tetragonal MgNi₂O₄ in I4₁/a by r²SCAN+U shifted to the HSE06 gap → calculated onset above band gap 0.46 eV, onset of direct absorption at 10 per μm 2.45 eV, direct absorption at 589 nm 0.00 per μm, efficiency of an ideal solar cell 0.5 μm thick by direct absorption 11.0 %
rhombohedral Cs₂Rb₂HgSb₂ in R-3m by r²SCAN+rVV10 shifted to the HSE06 gap → calculated onset above band gap 0.58 eV, onset of direct absorption at 10 per μm 2.21 eV, direct absorption at 589 nm 2.1 per μm, efficiency of an ideal solar cell 0.5 μm thick by direct absorption 17.2 %
CeNpN2Te in I4mm by r²SCAN shifted to the HSE06 gap → calculated onset above band gap 0.12 eV, onset of direct absorption at 10 per μm 1.47 eV, direct absorption at 589 nm 35 per μm, efficiency of an ideal solar cell 0.5 μm thick by direct absorption 30.4 %
triclinic C₂₀H₁₄Co in P-1 by r²SCAN+rVV10 shifted to the HSE06 gap → calculated onset above band gap 0.01 eV, onset of direct absorption at 10 per μm 4.38 eV, direct absorption at 589 nm 4.1 per μm, efficiency of an ideal solar cell 0.5 μm thick by direct absorption 15.4 %
monoclinic NaVP₂Se₆ in C2 by r²SCAN+rVV10 shifted to the HSE06 gap → calculated onset above band gap 0.02 eV, direct absorption at 589 nm 4.3 per μm, efficiency of an ideal solar cell 0.5 μm thick by direct absorption 21.4 %
Y2ZrSe5 in Cmcm by r²SCAN+rVV10 shifted to the HSE06 gap → calculated onset above band gap 0.31 eV, onset of direct absorption at 10 per μm 2.48 eV, direct absorption at 589 nm 0.71 per μm, efficiency of an ideal solar cell 0.5 μm thick by direct absorption 16.9 %
tetragonal InBO₂ in P4₁ by r²SCAN shifted to the HSE06 gap → calculated onset above band gap 0.12 eV, onset of direct absorption at 10 per μm 2.76 eV, direct absorption at 589 nm 0.00 per μm, efficiency of an ideal solar cell 0.5 μm thick by direct absorption 17.2 %
triclinic V₆O₁₁ in P-1 by r²SCAN+U shifted to the HSE06 gap → calculated onset above band gap 0.07 eV, onset of direct absorption at 10 per μm 1.70 eV, direct absorption at 589 nm 27 per μm, efficiency of an ideal solar cell 0.5 μm thick by direct absorption 29.5 %